Calculated properties

TiAs2O7 (titanium pyroarsenate) (space group C2/c), silicon substitutional on arsenic, in the growth that favours it most
functional: r²SCAN with HSE06 band edges
formation energy with Fermi level at valence band top (charge 0): 2.32 eV
formation energy with Fermi level at valence band top (charge -1): 3.36 eV

CdZnS2 (space group Pmc21), Zn on Cd's site, in the growth that favours it most
functional: r²SCAN with HSE06 band edges
formation energy with Fermi level at valence band top (charge +2): 0.89 eV
formation energy with Fermi level at valence band top (charge 0): 0.05 eV

MgO3Zn2 (space group Imm2), zinc monovacancy, in the growth that favours it most
functional: r²SCAN with HSE06 band edges
formation energy with Fermi level at valence band top (charge +2): 4.40 eV
formation energy with Fermi level at valence band top (charge -1): 5.45 eV
formation energy with Fermi level at valence band top (charge -2): 7.66 eV

CdSe8Zn7 (space group F-43m), iron substitutional on zinc, site 24g at 0.0 0.25 0.25, in the growth that favours it most
functional: r²SCAN with HSE06 band edges
formation energy with Fermi level at valence band top (charge +1): -0.45 eV
formation energy with Fermi level at valence band top (charge 0): 0.29 eV
formation energy with Fermi level at valence band top (charge -1): 2.67 eV

In2MoO6 (space group P4_2/mnm), vanadium substitutional on indium, in the growth that favours it most
functional: r²SCAN with HSE06 band edges
remark: further charges may be stable; Its formation energy is below zero at every Fermi level, so either the crystal takes up this defect in bulk, or a competing phase that would limit it isn't listed
formation energy with Fermi level at valence band top (charge +2): -4.73 eV
formation energy with Fermi level at valence band top (charge +1): -2.62 eV

wurtzite boron phosphide, boron self-interstitial, in the growth that favours it most
functional: r²SCAN with HSE06 band edges
formation energy with Fermi level at valence band top (charge +2): 5.94 eV
formation energy with Fermi level at valence band top (charge +1): 5.20 eV
formation energy with Fermi level at valence band top (charge -1): 7.85 eV

ZnC6H2O4N2·2H2O (space group P-1), zinc monovacancy, in equilibrium with the phases into which the crystal would decompose
functional: r²SCAN+rVV10 with HSE06 band edges
remark: further charges may be stable
formation energy with Fermi level at valence band top (charge +2): 1.29 eV
formation energy with Fermi level at valence band top (charge -1): 8.19 eV
formation energy with Fermi level at valence band top (charge -2): 9.29 eV

N6Sr5Ti2 (space group C2/c), strontium self-interstitial, in the growth that favours it most
functional: r²SCAN with HSE06 band edges
remark: further charges may be stable
formation energy with Fermi level at valence band top (charge +2): -2.02 eV

Cu2HfSeTe2 (space group C2/m), hafnium monovacancy, in the growth that favours it most
functional: r²SCAN with HSE06 band edges
remark: further charges may be stable
formation energy with Fermi level at valence band top (charge 0): 2.53 eV
formation energy with Fermi level at valence band top (charge -1): 2.69 eV
formation energy with Fermi level at valence band top (charge -2): 2.79 eV
formation energy with Fermi level at valence band top (charge -3): 3.08 eV
formation energy with Fermi level at valence band top (charge -4): 4.29 eV

BaTe3 (barium tritelluride) (space group P-42_1m), fluorine substitutional on tellurium, site 4e at 0.2 0.7 0.5, in the growth that favours it most
functional: r²SCAN+rVV10 with HSE06 band edges
formation energy with Fermi level at valence band top (charge +1): 1.14 eV
formation energy with Fermi level at valence band top (charge 0): 1.66 eV
formation energy with Fermi level at valence band top (charge -1): 2.21 eV

double perovskite calcium magnesium tungstate, lithium substitutional on magnesium, in the growth that favours it most
functional: r²SCAN with HSE06 band edges
formation energy with Fermi level at valence band top (charge +1): 0.78 eV
formation energy with Fermi level at valence band top (charge 0): 1.66 eV
formation energy with Fermi level at valence band top (charge -1): 2.81 eV

SiSe2 (silicon diselenide) (space group I-42d), selenium-on-silicon antisite, in the growth that favours it most
functional: r²SCAN+rVV10 with HSE06 band edges
formation energy with Fermi level at valence band top (charge -4): 12.41 eV